Computed values

Crystal & Space group & Theory & Result \\
\hline
LiCaSb & F-43m & HSE06 hybrid DFT & volume of the conventional unit cell 296.9 Å³; number of formula units Z 4; volume per atom 24.74 Å³ \\
monoclinic Zr$_2$GeSiO$_8$ & Pm & vdW-DF2 & volume of the conventional unit cell 139.3 Å³; number of formula units Z 1; volume per atom 11.60 Å³ \\
Au & Im-3m & EAM (force field) & volume of the conventional unit cell 34.51 Å³; number of atoms in the cell 2; volume per atom 17.25 Å³ \\
orthorhombic Co$_3$Ni & Pmmm & r2SCAN meta-GGA & volume of the conventional unit cell (Z = 1) 42.84 Å³ \\